DFT results

* CaMgAg2Ga2 (space group P-3m1, No. 164): r2SCAN meta-GGA Bader volume averaged over Ca sites 15.1 Å³, Bader volume averaged over Mg sites 6.3 Å³, Bader volume averaged over Ag sites 26.9 Å³, Bader volume averaged over Ga sites 23.9 Å³
* InGa2F9 (space group P321, No. 150): r2SCAN meta-GGA average Bader charge of In 2.26 e, average Bader charge of Ga 2.24 e, average Bader charge of F -0.75 e